Simulation summary

Crystal; Symmetry; System; Functional; Remark; Result
ZnO; Pbca; -; DFT-r2SCAN; -; "elastic constant (C11) 142 GPa; elastic constant (C12) 109 GPa; elastic constant (C13) 113 GPa; elastic constant (C22) 187 GPa; elastic constant (C23) 137 GPa; elastic constant (C33) 228 GPa"
LiGaW2O8; P2/c; H(i) defect; r²SCAN with HSE06 band edges; further charges may be stable; "transition level above valence band (+1/0) 3.76 eV; transition level below conduction band (+1/0) 0.92 eV"
InGa2As3; C222_1; -; DFT-r2SCAN; -; formation energy -0.42 eV per atom
Na6O(SO4)2; Fm-3m; at a temperature of 300 K; DFT-r2SCAN; -; "median free path (heat carriers) 9.0 nm; median speed (heat carriers) 2.9 km/s; median lifetime (heat carriers) 2.7 ps"
KMgF3(110) on top of rhombohedral CuAlO2(01-12); -; -; r²SCAN+rVV10; -; "work of separation 0.683 J/m²; shortest distance across 1.80 Å; interface dipole -0.954 eV"
LaIr3B2; P6/mmm; -; DFT-r2SCAN; -; "states at Fermi level with spin-orbit coupling 0.33 per eV per atom; cohesive energy with spin-orbit coupling 6.59 eV/atom"
CuIn3P2Te2; P-4m2; Cu(In) defect, Wyckoff position 1d (0, 0, 0.5), growth conditions most favorable for the defect; r²SCAN+rVV10 with HSE06 band edges; further charges may be stable; "formation energy with Fermi level at valence band top (charge 0) 1.46 eV; formation energy with Fermi level at valence band top (charge -1) 1.50 eV; formation energy with Fermi level at valence band top (charge -2) 1.67 eV"
orthorhombic YAlO3; -; -; DFT-PBEsol; -; hole mass (harmonic mean over directions) 1.122 m_e